DFT results

Q: What does rMS-RPBEl give for Ti₄NbCo₅ in #123 (at 16 GPa)?
A: The spin polarization near EF is 30.04 %.

Q: What does r2SCAN+U give for CaMn₂AsO₄ in #5?
A: The bulk modulus under hydrostatic loading is 85.1 GPa.

Task: estimate the r2SCAN+rVV10 result for CsNaPb₂I₆ in #146.
Answer: Vzz at the Cs nucleus 4.62 ×10²¹ V/m², Cs quadrupolar asymmetry parameter ηQ 0.00, magnitude of e²qQ/h at the Cs site 0.383 MHz, highest pure quadrupole resonance frequency of cesium 0.082 MHz, Vzz at the Na nucleus 0.063 ×10²¹ V/m² and Na quadrupolar asymmetry parameter ηQ 0.00

Task: estimate the r2SCAN result for KLi₆BiO₆ in #166.
Answer: formation energy -1.84 eV/atom

Q: What does Slack's formula on r2SCAN's elastic constants give for sodium orthogermanate in #2?
A: The Slack-model lattice thermal conductivity κL at room temperature is 2.98 W m-1 K-1.

Q: What does r2SCAN+rVV10 give for Fm-3m Au(100) on P21/c Co2Al9(001)?
A: The work of separation is 3.11 J/m², the d_min (film–substrate) is 2.48 angstrom and the work function difference (Au minus Co₂Al₉) is 0.99 eV.

Task: estimate the r2SCAN result for Ag₂GaGeS₄ in #82.
Answer: DOS at EF 0.26 per eV per atom

Task: estimate the r2SCAN result for La5YGe4 in Cc (remark: the magnetic order is undecided).
Answer: largest local moment 0.10 Bohr magnetons, magnetisation μ0M 0.00 T and abs(P(EF)) 4 %

Q: What does r2SCAN give for BaHg₂TcF₈ in #2?
A: The electron effective mass is 32.00 m_e.

Task: estimate the HSE06 result for ScIn₃C₃ in #194.
Answer: atomic volume 15.3 Å³/atom

Task: estimate the r2SCAN result for La3CuSn3 in C2/m.
Answer: DOS at EF 0.46 per eV per atom

Q: What does HSE06 + spin-orbit coupling give for electrons in Ta₃Sb(PO₄)₆ in #146 (remark: The electrons are so heavy that they may hop rather than move in bands, which the calculation assumes)?
A: The thermopower at 600 K for a doping level of 1e+18 cm⁻³ is -753 uV/K, the thermopower at 600 K for a doping level of 1e+19 cm⁻³ is -555 uV/K, the thermopower at 600 K for a doping level of 1e+20 cm⁻³ is -356 uV/K and the thermopower at 600 K for a doping level of 1e+21 cm⁻³ is -153 uV/K.